First-principles data

We ran r2SCAN on AlGe₃NaO₈ in No. 1 and found that its volume of the unit cell is 133.0 Å³ and its number of formula units Z is 1.
When Pt2NiPdS8 in P-1 is calculated with LDA (remark: doubtful: it relaxed to a cell whose proportions differ from the given one's by over 8%), the volume of the unit cell (12 atoms) is 188.2 Å³.
We ran r2SCAN on As₂MoNi in No. 194 and found that its volume of the unit cell is 121.3 Å³ and its number of atoms in the cell is 8.
We ran PBEsol on CN₅Nb₂Ti₄ in No. 164 and found that its volume of the unit cell (Z = 1) is 117.8 Å³.